First-principles data

r²SCAN predicts that tetragonal ZrNb2CN2 (space group I4/mmm, tetragonal) has a cell volume V of 137.2 Å³ and a number of atoms in the cell of 12. r²SCAN gives orthorhombic NiP2 (space group Pnnm, orthorhombic) a cell volume V of 82.29 Å³, a number of atoms in the cell of 6 and a volume per atom of 13.72 Å³. PET-OMat-S (machine-learned potential) predicts that trigonal W3Cu2Al3 (space group P3m1, trigonal) has a cell volume V (Z = 1) of 126.6 Å³. r²SCAN predicts that CsPbBrI2 perovskite (space group P4/mmm) has a cell volume V (5 atoms) of 239.7 Å³ and a volume per atom of 47.94 Å³. WC gives tetragonal Cu2TlGaS4 (space group I-4, tetragonal) a cell volume V (Z = 2) of 326.5 Å³ and a volume per atom of 20.41 Å³. r²SCAN predicts that Ni2RhB (space group Cmcm) has a cell volume V (Z = 4) of 160.8 Å³. PBEsol predicts that hexagonal NbSi2 has a cell volume V of 129.4 Å³ and a number of formula units Z of 3. r²SCAN predicts that rhombohedral Cu4Nb3WO12 (space group R-3, rhombohedral) has a cell volume V (hexagonal axes) of 656.4 Å³ and a number of atoms in the cell of 60.